Computed values

The (100) surface of Sr8PtSi2O14 in C2 (top layer O, then O and Sr, from the bulk band edges) was studied in HSE, where its surface ionization energy equals 5.0 eV. The (100) surface of Ca5Ga6O14 in Cmc21 (top layer CaGa2O4, then 2 O, from the bulk band edges) was studied in r²SCAN, where its surface ionization energy equals 7.1 eV. The (010) surface of Cd4Te3Se in Pmm2 (top layer CdTe, then CdTe and CdSe, from the bulk band edges) was studied in r2SCAN+rVV10, where its surface ionization energy equals 5.5 eV. Within r²SCAN, the (110) surface of Mg2TaN3 in C2/c (top layer MgN, then Mg, from the bulk band edges) is found to have a surface ionization energy of 4.3 eV. Within HSE, the (001) surface of CaRuO4 in Pbcn (top layer O, then O and CaRu, from the bulk band edges) is found to have a surface ionization energy of 7.4 eV. The (100) surface of CaGd2ThAs4 in I4/mmm was studied in r²SCAN, where its surface ionization energy equals 4.1 eV. Within r²SCAN, the (001) surface of MgP4 in P21/c (top layer P, then 2 P, from the bulk band edges) is found to have a surface ionization energy of 5.3 eV. The (110) surface of KBH4 in P42/nmc (top layer 2 H, then KB, from the bulk band edges) was studied in HSE, where its surface ionization energy equals 7.7 eV. Within r²SCAN, the (01-12) surface of Sc2(CN2)3 in R-3c is found to have a surface ionization energy of 6.6 eV. The (001) surface of Ba2Ag2S2Se in C2/m (17.8 Å film) was studied in GGA-PBEsol, where its surface ionization energy equals 4.3 eV. Within r²SCAN, the (11-23) surface of CaZn3(CO3)4 in R32 (ending in O over 2 O and C, from the bulk band edges) is found to have a surface ionization energy of 6.7 eV. Within r²SCAN, the (2-10) surface of Sr24Hf5MoO36 in P-3 is found to have a surface ionization energy of 1.7 eV. Within GGA-PBEsol, the (100) surface of FrCdP in P4/nmm (9.0 Å film) is found to have a surface ionization energy of 3.0 eV. Within r²SCAN, the (010) surface of LaScP2O2N4 in C2/c is found to have a surface ionization energy of 4.9 eV. Within r²SCAN, the (101) surface of Cs2TeO4 in Pnma (top layer 2 O, then Cs, from the bulk band edges) is found to have a surface ionization energy of 6.4 eV. Within r2SCAN+U, the (10-12) surface of NiMn(SeO4)2 in P-3m1 (top layer O, then 2 O, from the bulk band edges) is found to have a surface ionization energy of 8.1 eV. The (010) surface of MnAl2Se2S2 in C2 (top layer a half layer of Al, then 2 Se, from the bulk band edges) was studied in r²SCAN, where its surface ionization energy equals 7.5 eV. The (110) surface of LaCN2F in P21/m (12.6 Å film) was studied in GGA-PBEsol, where its surface ionization energy equals 5.4 eV. The (10-12) surface of CuAuGa2O4 in P-6m2 (top layer a half layer of O, then CuO, from the bulk band edges) was studied in HSE, where its surface ionization energy equals 5.8 eV. The (001) surface of AgCuZnSiTe4 in I-4 (top layer Cu (out of AgCu), then 2 Te, from the bulk band edges) was studied in HSE, where its surface ionization energy equals 4.9 eV. The (100) surface of K2CdGeO4 in I-4 (5.9 Å film) was studied in vdW-DF2, where its surface ionization energy equals 4.7 eV. Within HSE, the (001) surface of Li4SeO5 in C2/c (top layer Li, then O and Li, from the bulk band edges) is found to have a surface ionization energy of 6.6 eV. Within r2SCAN+rVV10, the (110) surface of CdPo in F-43m is found to have a surface ionization energy of 5.0 eV. Within r2SCAN+rVV10, the (0001) surface of RbGdSe2 in R-3m (top layer a half layer of Rb, then Se, from the bulk band edges) is found to have a surface ionization energy of 1.9 eV. The (110) surface of Na3SbO3 in I-43m (top layer Na, then O and Sb, from the bulk band edges) was studied in r²SCAN, where its surface ionization energy equals 4.4 eV. Within HSE, the (010) surface of MgSiP2 in Pna21 (top layer P, then MgSi, from the bulk band edges) is found to have a surface ionization energy of 5.8 eV. The (010) surface of MgHg2SSe2 in Cmc21 (7.3 Å film) was studied in GGA-PBEsol, where its surface ionization energy equals 5.7 eV. Within HSE, the (10-17) surface of LiTbSe2 in R-3m (top layer a half layer of Li, then Se, from the bulk band edges) (remark: 4f levels left out) is found to have a surface ionization energy of 5.5 eV. The (0001) surface of LiMg4Os2H13 in P63/mmc (top layer MgH3, then Os, from the bulk band edges) was studied in r²SCAN, where its surface ionization energy equals 5.4 eV. The (10-2) surface of Cu2CoB2O6 in P21/c (top layer O, then O and Cu2CoBO2, from the bulk band edges) was studied in r2SCAN+U, where its surface ionization energy equals 5.9 eV. Within HSE, the (010) surface of Sr2AgAuO4 in C2/m (top layer a half layer of Sr, then O, from the bulk band edges) is found to have a surface ionization energy of 2.9 eV. The (010) surface of MgAlF5 in Immm (ending in F over MgAlF3, from the bulk band edges) was studied in r²SCAN, where its surface ionization energy equals 9.9 eV.